Computed values

Ca3Mg5Ag [P-62m, no. 189] by r2SCAN meta-GGA → calcium electric field gradient (Vzz) -0.11 ×10²¹ V/m², asymmetry parameter of the electric field gradient at Ca 0.25, Ca quadrupolar coupling magnitude 0.113 MHz, highest ν_NQR(Ca) 0.024 MHz, silver electric field gradient (Vzz) -2.77 ×10²¹ V/m², asymmetry parameter of the electric field gradient at Ag 0.00
Cr3Si4 [I4/mmm], dilute In solute by r2SCAN meta-GGA → E_sol(In) 2.61 eV, solution enthalpy ΔH_sol of In at the solid solubility limit 2.61 eV, volume change per In solute atom 9.7 Å^3
Ra2CmF8 [C2/m] by r2SCAN meta-GGA → magnetic moment per Cm site 5.56 μ_B
Bi3B5O12 [Pnma, no. 62] by r2SCAN+rVV10 → Bader volume averaged over Bi sites 18.7 Å^3, Bader volume averaged over B sites 1.4 Å^3, Bader volume averaged over O sites 14.1 Å^3
CsY(SeO4)2 [P-3m1, no. 164], hole self-trapping by r2SCAN meta-GGA (remark: The perfect crystal gains by a distortion that a defect or a carrier set off in another calculation, so it is probably unstable at 0 K, and these numbers are for the undistorted form) → self-trapping energy EST 1.25 eV, level position above the VBM 2.85 eV, structural distortion energy ΔE_dist 1.60 eV, migration barrier 0.36 eV
C12H17NOZn [P-1, no. 2] by r2SCAN+rVV10 shifted to the HSE06 gap → refractive index at 589 nm for light polarized at 54° to b 1.61, principal refractive index at 589 nm (36° from a) 1.96, refractive index at 589 nm for light polarized at 39° to b 2.28
Co3NiAl6 [Amm2, no. 38] by PBEsol+DMFT → largest screened d-shell local moment in the paramagnetic phase 0.326 μ_B, largest instantaneous d-electron local moment 1.336 μ_B, mass enhancement factor 1.501
TlYMgBr6 [P-31c, no. 163] by r2SCAN+rVV10 → E_above_hull 35 meV/atom, E_coh per atom 3.65 eV per atom, density 4.37 g/cm^3, formation energy E_f calculated with spin–orbit coupling (SOC) -1.691 eV per atom
RbAgThSe3 [Cmcm], at 300 K by r2SCAN+rVV10 → 50% thermal conductivity accumulation frequency at 100 nm grain size 38 cm-1, 90% thermal conductivity accumulation frequency at 100 nm grain size 90 cm-1
Rh2InSi [P4/mmm, no. 123], neutral Rh vacancy defect (v_Rh), 32-atom simulation cell by OFR2 → electronic density of states near the Fermi level (within about 0.4 eV) 0.351 states/eV per atom
Ba2ZnV2O8 [P21/c, no. 14] by r2SCANh → ΔHf -2.85 eV per atom
SrCa2Pt2 [Cmc21, no. 36] by r2SCAN meta-GGA → strontium electric field gradient (Vzz) 5.41 ×10²¹ V/m², asymmetry parameter of the electric field gradient at Sr 0.14, Sr quadrupolar coupling magnitude 39.9 MHz, highest ν_NQR(Sr) 6.64 MHz